A15 Cr₃Ge, Pt_Ge, 1 of 8 replaced by LDA (remark: doubtful: it includes the strain energy of another functional's geometry) => substitutional energy 0.70 eV
non-crystalline Ni₅₂W₃₆N₁₂ by r2SCAN (remark: a learned potential made the glass; this method failed its lab check) => thermal conductivity (electronic + lattice) at 300 K 5.08 W/m·K, charge-carrier thermal conductivity at 300 K 4.55 W/m·K, κ_ph at 300 K 0.53 W/m·K
amorphous Hf52Zr39La9 oxide by r2SCAN+rVV10 (remark: a learned potential made the glass; this method failed its lab check; its conductivities tend to be low) => Allen–Feldman thermal conductivity κ_AF at T = 600 K 1.00 W/m·K
NdCrOS2 (C2/m) by r2SCAN (remark: without LO-TO splitting) => highest Γ-point phonon frequency 561 cm⁻¹
yttrium zinc telluride (Y₂Zn₂Te) (P6̄m2), (101̄2)-oriented surface by r2SCAN+rVV10 => E_surf 1.12 J/m2
Pt-Ag-Ga compound Pt₂AgGa (P4/mmm) by PBEsol (remark: without LO-TO splitting) => highest Γ-point phonon frequency 226 cm⁻¹
chromium ruthenium arsenide (CrRuAs) (Pnma) by r2SCAN => B_0 159 GPa
yttrium ruthenium silicide (YRuSi) (P4/nmm), (100)-oriented surface, 14.6 Å thick by HSE06 => N(E) within ~0.2 eV of E_F 0.555 states/eV per atom
MgS0.125Se0.875/Zn0.3125Mg0.6875Se0.75Te0.25 on InP(110) by HSE06 + spin-orbit coupling => conduction band offset ΔE_c (positive if lower in MgS₀.₁₂₅Se₀.₈₇₅) -0.116 eV, valence band offset ΔE_v (positive if lower in Zn₀.₃₁₂₅Mg₀.₆₈₇₅Se₀.₇₅Te₀.₂₅) -0.889 eV, computed band gap of MgS₀.₁₂₅Se₀.₈₇₅ 3.573 eV, computed band gap of Zn₀.₃₁₂₅Mg₀.₆₈₇₅Se₀.₇₅Te₀.₂₅ 2.567 eV
Ti-Fe-Rh compound Ti₈FeRh₃ (P4/mmm) by r2SCAN => average local spin moment of iron inside atom-centered spheres 0.73 μB
TmMn6Ga2Sn4 (P6/mmm) by r2SCAN => avg. Bader vol. (Tm) 16.2 Å^3, avg. Bader vol. (Mn) 14.1 Å^3, avg. Bader vol. (Ga) 19.3 Å^3, avg. Bader vol. (Sn) 23.6 Å^3
LT-TiPtGe, Ga_Ge, at the allowed chemical potentials that minimize its formation energy by r2SCAN with HSE06 band edges => midgap formation energy -0.25 eV
Zr₄AuC₂As (P6̄m2) by r2SCAN => imaginary part of the interband dielectric function at 0.5 eV 64, imaginary part of the interband dielectric function at 0.75 eV 47, imaginary part of the interband dielectric function at 1 eV 46, imaginary part of the interband dielectric function at 1.25 eV 29, imaginary part of the interband dielectric function at 1.5 eV 16, imaginary part of the interband dielectric function at 2 eV 6.6
beta-gallium monosulfide, mobile electrons by r2SCAN + spin-orbit coupling => Seebeck coefficient at 300 K and a carrier concentration of 1e+18 cm⁻³ -556 μV/K, Seebeck coefficient at 300 K and a carrier concentration of 1e+19 cm⁻³ -359 μV/K, Seebeck coefficient at 300 K and a carrier concentration of 1e+20 cm⁻³ -169 μV/K, Seebeck coefficient at 300 K and a carrier concentration of 1e+21 cm⁻³ -47 μV/K
barium cobalt silicide (BaCo₂Si) (P6₃/mmc), ε_biax = -3.6% in the (0001) plane, all other strains zero by PET-OMat-S (machine-learned potential) => strain energy 36.84 meV atom⁻¹, mean in-plane stress σ_∥ (positive = tensile) -8.678 GPa
Sr-Ni-Zn compound Sr₂Ni₂Zn₃ (C2/m) by r2SCAN => intensity reflection coefficient at 450 nm 47 %, intensity reflection coefficient at 550 nm 53 %, intensity reflection coefficient at 633 nm 56 %, intensity reflection coefficient at 650 nm 56 %